{"compound": "lithium barium strontium phosphide (Li4Ba2SrP4)", "space_group": "Immm", "method": "r²SCAN", "electron mass (along b) [m_e]": 0.23, "electron mass (along a) [m_e]": 1.0, "electron mass (along c) [m_e]": 40}
{"compound": "NbTeI3", "space_group": "P2/c", "method": "r²SCAN+rVV10", "electron mass (at 3° from the normal to the ab plane) [m_e]": 0.77, "electron mass (along b) [m_e]": 2.7, "electron mass (at 3° from a) [m_e]": 3.9}
{"compound": "Ba2CaBi2", "space_group": "P-3m1", "method": "r²SCAN+rVV10", "electron mass (in the ab plane) [m_e]": 0.19, "electron mass (along c) [m_e]": 0.18}
{"compound": "silver manganese iridium chloride (AgMnIrCl6)", "space_group": "P-31c", "method": "r²SCAN+U", "electron mass (in the ab plane) [m_e]": 3.8, "electron mass (along c) [m_e]": 1.2}